First-principles data

| Formula | Symmetry | System | Method | Result |
|---|---|---|---|---|
| BaMn2Sb2 | I4/mmm | (103) surface | DFT (r2SCAN) | surface ionization potential 3.94 eV |
| monoclinic V2O4F | Cc, no. 9 | - | r2SCAN+U | upper limit of the phonon spectrum 1031 1/cm; average phonon frequency 396 1/cm; Debye temperature θD from the average phonon frequency 759 K; maximum phonon gap width Δω_max 175 1/cm; zero-point energy 73.6 meV per atom; constant-volume specific heat capacity at 298 K 0.692 J g⁻¹ K⁻¹ |
| trigonal NaSrInF6 | P312, no. 149 | at 7.5 gigapascals | HSE06+BSE | lowest direct exciton binding energy 1.977 eV; first bright exciton energy EX 6.110 eV; n(589 nm) with excitonic effects 1.530 |
| Li2HfP2 | P-3m1 | - | DFT (PBEsol) | frequency of the lowest Γ-point optical mode (negative values denote imaginary frequencies) 161.7 1/cm |
| trigonal AlGeTe3 | P-31m, no. 162 | sheet, 2-layer stack | HSE06+D3 | cleavage energy Ecl 0.20 J m-2 |
| cubic Nb6IrPt | Pm-3, no. 200 | 193Ir Mössbauer spectrum | DFT (r2SCAN) | Ir isomer shift relative to Ir metal 1.67 mm/s; Ir Mössbauer ΔEQ 0.00 mm/s |
| monoclinic C9H18ClNO2 | P2_1, no. 4 | - | r2SCAN+rVV10 | volume 8.3 Å3/atom |
| 6H-BaCrO3 | - | - | r2SCAN+U | magnetic moment per atom 0.00 μ_B/atom |